Computed values

formula; symmetry; method; result
TlGaZrBr6; P-31c; r2SCAN+rVV10; "magnitude of the Br quadrupole coupling constant 87.4 MHz; highest pure quadrupole resonance frequency of bromine 49.7 MHz"
LiInTe2; P-3m1; hybrid DFT (HSE06); wavenumber of the lowest-lying optical phonon at the Brillouin zone centre (negative if imaginary) 82.75 1/cm
C14H11Cl2NO; P-1; r2SCAN+rVV10; theoretical band gap 1.90 eV
SiCP2; Pmn2_1; hybrid DFT (HSE06); theoretical band gap 0.40 eV